Computed values

Cu2CdSnTe2S2 (Fmm2)
functional: r2SCAN
unit-cell volume: 814.7 Å³
number of atoms in the cell: 32

Cr2PdB2 (Immm)
functional: PBEsol
remark: not the ground state; doubtful
unit-cell volume (10 atoms): 97.54 Å³

MnSeTe (P3m1)
functional: LDA
remark: doubtful
unit-cell volume (Z = 1): 60.74 Å³

CsFe2Zn2As3 (P4mm)
functional: r2SCAN
unit-cell volume (8 atoms): 177.3 Å³